| Formula | Space group | Case | Functional | Result | lab value |
|---|---|---|---|---|---|
| TaNb2Se6H3 | Cm | - | SevenNet-0+D3(BJ) (machine-learned potential) | lowest optical phonon at the zone centre (negative if imaginary) 59.60 cm⁻¹ | - |
| rhombohedral ordered In₀.₂Ga₀.₈P₀.₄As₀.₆ | R3m | at 4 GPa | GGA-PBEsol | lowest optical phonon at the zone centre (negative if imaginary) 38.92 cm⁻¹ | - |
| trigonal AsGa₃N₂ | P3m1 | - | GGA-PBEsol | lowest optical phonon at the zone centre (negative if imaginary) 36.41 cm⁻¹ | - |
| tetragonal CsIK₂O | P4/mmm | - | GGA-PBEsol | lowest optical phonon at the zone centre (negative if imaginary) 26.90 cm⁻¹ | - |
| monoclinic FO₃SSb | P2₁/m | - | HSE | lowest optical phonon at the zone centre (negative if imaginary) 16.96 cm⁻¹ | - |
| monoclinic BrS₂Sb₂ScSe₂ | C2/m | +2% uniaxial strain along [010], other dimensions held | rVV10 | lowest optical phonon at the zone centre (negative if imaginary) 43.82 cm⁻¹ | - |
| NiAs-type MgTe | P6₃/mmc | +3% biaxial strain in the (11-20) plane, other dimensions held | GGA-PBEsol | lowest optical phonon at the zone centre (negative if imaginary) 82.26 cm⁻¹; mean electronic relative permittivity 9.142; long-wavelength refractive index (mean over directions) 3.024 | - |
| monoclinic Ba₂AgAuO₄ (barium silver gold oxide) | C2/m | - | MACE-MPA-0 (machine-learned potential) | lowest optical phonon at the zone centre (negative if imaginary) 46.58 cm⁻¹ | - |
| trigonal HfS₂SnTe₂ | P3̄m1 | - | rVV10 | lowest optical phonon at the zone centre (negative if imaginary) 26.99 cm⁻¹ | - |
| monoclinic SnO₂ (tin oxide) | C2/m | - | r²SCAN | lowest optical phonon at the zone centre (negative if imaginary) 93.17 cm⁻¹; mean electronic relative permittivity 3.782; long-wavelength refractive index (mean over directions) 1.945 | SnO2 (rutile, P42/mnm): electronic permittivity 4 (directional average), refractive index 2 (approximate) |
| rhombohedral Ca-Ag-Ga compound CaAg₂Ga | R3̄m | - | HSE | lowest optical phonon at the zone centre (negative if imaginary) 32.88 cm⁻¹ | - |
| cubic Zn-Ni-Ga compound ZnNi₂Ga | Fm3̄m | - | HSE | lowest optical phonon at the zone centre (negative if imaginary) 162.4 cm⁻¹ | - |
| orthorhombic Hf₂RuN (hafnium ruthenium nitride) | Immm | - | HSE | lowest optical phonon at the zone centre (negative if imaginary) 39.93 cm⁻¹ | - |
| monoclinic Cl₂FSrTl | P2₁/m | on the lattice of TlCdFCl2 | r²SCAN+rVV10 | lowest optical phonon at the zone centre (negative if imaginary) 31.07 cm⁻¹ | - |
| SrPd3Cu2 | P6/mmm | - | GGA-PBEsol | lowest optical phonon at the zone centre (negative if imaginary) 63.64 cm⁻¹; reflectance at 589 nm 60.83 %; refractive index at 589 nm 2.736; extinction coefficient at 589 nm 3.739; extinction coefficient at 193 nm 1.366 | - |
| Ba2Ta2O7 | Imma | +2.4% shear strain between [001] and [010] | GGA-PBEsol | lowest optical phonon at the zone centre (negative if imaginary) -32.61 cm⁻¹; mean electronic relative permittivity 4.999; long-wavelength refractive index (mean over directions) 2.236 | - |